First-principles data

At the MACE-MPA-0 (machine-learned potential) level, FePb₂N₂ [I4/mmm, no. 139] (remark: not the ground state) shows a volume of the conventional unit cell of 174.2 Å³ and a number of atoms in the cell of 10. At the r2SCAN-L level, RuNbSc [Pmmm, no. 47] shows a volume of the conventional unit cell (12 atoms) of 208.5 Å³ and a volume per atom of 17.37 Å³. According to Tersoff (force field), R8 Ge has a volume of the conventional unit cell (hexagonal axes, 24 atoms) of 502.2 Å³. According to PBEsol, wurtzite MgSe [P6₃mc, no. 186] has a volume of the conventional unit cell (Z = 2) of 104.6 Å³ and a volume per atom of 26.15 Å³. According to PBEsol, ordered Mg₀.₈Zn₀.₂In [P1̄, no. 2] has a volume of the conventional unit cell of 220.2 Å³ and a number of atoms in the cell of 10. At the PBEsol level, MnCo2Pt3Ni2 [P4mm] shows a volume of the conventional unit cell of 99.11 Å³ and a number of atoms in the cell of 8. According to r2SCAN+rVV10, Pt3Bi2 [R-3m] has a volume of the conventional unit cell (hexagonal axes) of 316.8 Å³, a number of atoms in the cell of 15 and a volume per atom of 21.12 Å³. At the r2SCAN level, BiNbSrNaO₆ [F4̄3m, no. 216] shows a volume of the conventional unit cell (40 atoms) of 573.1 Å³. According to PBEsol, Bi₂In₃Ca [C2/c, no. 15] has a volume of the conventional unit cell (24 atoms) of 675.9 Å³. At the r2SCAN+rVV10 level, Tl2HfBr4F2 [C2/m] shows a volume of the conventional unit cell (Z = 2) of 477.4 Å³. At the r2SCAN+rVV10 level, TiSe₂O₇ [P3, no. 143] shows a volume of the conventional unit cell of 142.6 Å³ and a number of formula units Z of 1. According to PBEsol, MgY2Rh [P4/mmm] has a volume of the conventional unit cell of 93.09 Å³ and a number of formula units Z of 1.